{"formula": "monoclinic Bi1 Ga1 In3 P3", "sg": "Cm", "xc": "DFT-PBEsol", "unit cell volume (Z = 2) [Å³]": 425.5}
{"formula": "tetragonal Cl8 K4 Mn1 Na2", "sg": "I4/mmm", "xc": "DFT-PBEsol", "unit cell volume (30 atoms) [Å³]": 864.6, "volume per atom [Å³]": 28.82}
{"formula": "C13H21BrN2O", "sg": "P-1", "xc": "r2SCAN+rVV10", "unit cell volume [Å³]": 673.4, "number of atoms in the cell": 76}
{"formula": "orthorhombic Cl2 Sr2 Te1", "sg": "Ibam", "xc": "PBE+D3(BJ)", "unit cell volume (Z = 4) [Å³]": 769.8}
{"formula": "cubic Cu5 Sc1", "sg": "F-43m", "xc": "DFT (r2SCAN)", "unit cell volume [Å³]": 316.3, "number of atoms in the cell": 24, "volume per atom [Å³]": 13.18}
{"formula": "Nb2CIn MAX phase", "sg": "P63/mmc", "xc": "r2SCAN+SOC", "unit cell volume (8 atoms) [Å³]": 126.6}
{"formula": "tetragonal Cu1 Ni2 V1", "sg": "P4/mmm", "xc": "DFT (r2SCAN)", "unit cell volume [Å³]": 45.04, "number of formula units Z": 1}
{"formula": "Zr3Sn", "sg": "Fm-3m", "xc": "PET-OMat-S (machine-learned potential)", "unit cell volume [Å³]": 355.5, "number of formula units Z": 4}